AlVBO4 (Pnma), start: r²SCAN | spin-polarised G0W0 from r2SCAN | energy separation from the CBM up to the lowest empty d state in one-shot GW on r2SCAN 0.44 eV